Pt₃Ge (I4/mcm), at a pressure of 6 GPa / vdW-DF-cx / calculated electronic band gap: 0.0 eV
diamond cubic silicon, (Bi_Si–Ge_Si) defect complex / HSE / binding energy for E_F at the VBM (energy released on pairing): 0.03 eV / binding energy for E_F at midgap (energy released on pairing): 0.03 eV / binding energy for E_F at the CBM (energy released on pairing): -0.01 eV / binding energy for neutral pair from neutral constituents (energy released on pairing): -0.01 eV